DFT results

At the DFT (PBEsol) level, cubic CuAlCr4S8 (F-43m) shows a unit cell volume (56 atoms) of 946.2 Å³ and a volume per atom of 16.90 Å³. At the r²SCAN+rVV10 level, Ir4S3OCl4 (P3m1) shows a unit cell volume (Z = 1) of 222.9 Å³. At the DFT (r2SCAN) level, triclinic Ca2Ag5F12 (P-1) shows a unit cell volume of 270.0 Å³, a number of formula units Z of 1 and a volume per atom of 14.21 Å³. According to HSEsol, monoclinic Ba16AgAl6NbSb8S40 (Cm) has a unit cell volume (144 atoms) of 3806 Å³. According to PET-MAD-S 1.6 (machine-learned potential), monoclinic Ge4Sb2BrI (Cm) has a unit cell volume of 445.8 Å³ and a number of formula units Z of 2. According to MACE-MPA-0 (machine-learned potential), monoclinic Cu2AlS3 (Cm) has a unit cell volume of 221.7 Å³ and a number of atoms in the cell of 12. According to DFT (r2SCAN), tetragonal BaAgAu2Ga (I-4m2) has a unit cell volume (10 atoms) of 238.9 Å³. According to r²SCAN+D3(BJ), orthorhombic sulfur (C222_1) has a unit cell volume of 199.7 Å³ and a number of atoms in the cell of 8. At the r²SCAN+rVV10 level, rhombohedral MgBiSb2 (R-3m) shows a unit cell volume (hexagonal axes) of 342.4 Å³ and a number of atoms in the cell of 12. At the GFN1-xTB (tight binding) level, monoclinic TiW2SnS8 (C2/m) shows a unit cell volume of 444.4 Å³ and a number of atoms in the cell of 24. According to MACE-MPA-0 (machine-learned potential), monoclinic Pt2Ni2SiGe3 (Pm) has a unit cell volume (8 atoms) of 120.1 Å³. At the r²SCAN+U+rVV10 level, tetragonal Cs2MnCl4F2 (I4/mmm) shows a unit cell volume of 473.6 Å³ and a number of formula units Z of 2. At the DFT (r2SCAN) level, tetragonal PtOS (P4/nmm) shows a unit cell volume (Z = 2) of 76.29 Å³. At the DFT (PBE) level, body-centered cubic sodium shows a unit cell volume (2 atoms) of 74.34 Å³. At the DFT (r2SCAN) level, orthorhombic KLi2Bi (Pmmn) shows a unit cell volume (Z = 2) of 230.6 Å³ and a volume per atom of 28.83 Å³. According to r²SCAN+rVV10, cubic La6Al2O (Fm-3m) has a unit cell volume (36 atoms) of 1016 Å³ and a volume per atom of 28.22 Å³.